Simulation summary

BiMg3O5 (P-1) by r2SCAN+rVV10 → cell volume (Z = 8) 807.8 Å³